Calculated properties

As$_{2}$TeSe$_{2}$ (space group C2/m) | rev-vdW-DF2 | magnetic moment: 0.00 μB per formula unit
Al$_{6}$Ti$_{7}$ (space group R$\bar{3}$m) | r2SCAN | magnetic moment: 0.41 μB per formula unit
RuGa$_{5}$O$_{4}$ (space group P4/mmm) | r2SCAN | magnetic moment: 0.00 μB per formula unit
ZrCuKS$_{3}$ (space group Cmcm) | PBE | magnetic moment: 0.00 μB per formula unit
BaSrMg2Ta2N6 (space group Pmmn, No. 59) | PBEsol | magnetic moment: 0.00 μB per formula unit
Ti2WC3 (space group R-3m) | r2SCAN | magnetic moment: 0.00 μB per formula unit
BeZnS$_{2}$ (space group I$\bar{4}$2d) | r2SCAN | magnetic moment: 0.00 μB per formula unit
VAgF$_{6}$ (space group Ia$\bar{3}$) | r2SCAN | magnetic moment: 0.00 μB per formula unit
SnPbI$_{4}$ (space group C2/m) | r²SCAN+rVV10 | magnetic moment: 0.00 μB per formula unit
Ni$_{4}$Co$_{2}$Zr (space group I4/mmm) | r2SCAN | magnetic moment: 4.56 μB per formula unit
Al$_{2}$Mn$_{5}$SiB$_{2}$ (space group P4/mbm) | r2SCAN | magnetic moment: 8.66 μB per formula unit
TcK$_{2}$Br$_{2}$F$_{4}$ (space group C2/m) | r2SCAN | magnetic moment: 0.00 μB per formula unit
hexagonal GaInO$_{3}$ | r2SCAN | magnetic moment: 0.00 μB per formula unit
NpNaK$_{2}$Se$_{4}$ (space group P2/m) | r²SCAN+rVV10 | magnetic moment: 0.00 μB per formula unit
Sr2ScO2(BO3) (space group Ima2) | HSEsol | magnetic moment: 0.00 μB per formula unit
ZrNb2Si6 (space group C222) | PBE | magnetic moment: 0.00 μB per formula unit